With HSE06, we obtain for Ba2 In2 O5 (space group Ima2, no. 46) a unit cell volume (Z = 4) of 610.4 Å³.

With r2SCAN+rVV10, we obtain for BeGa2I4 (space group P1) a unit cell volume (7 atoms) of 259.8 Å³.

With r2SCAN+U+rVV10, we obtain for La3 Mo1 O6 (space group R-3, no. 148) a unit cell volume (hexagonal axes, Z = 6) of 979.2 Å³.

Calculations on InAl2BN4 (space group Cm) with PBEsol yield a unit cell volume of 167.5 Å³ and a number of formula units Z of 2.